Computed values

PET-OMat-S (machine-learned potential) predicts that Mg6Sb2PAs [C2/m] has a volume of the conventional unit cell of 517.9 Å³ and a number of formula units Z of 2.
r2SCAN+rVV10 gives Tl2MoO4 (thallium(I) molybdate) [P-1] a volume of the conventional unit cell of 255.4 Å³ and a number of atoms in the cell of 14.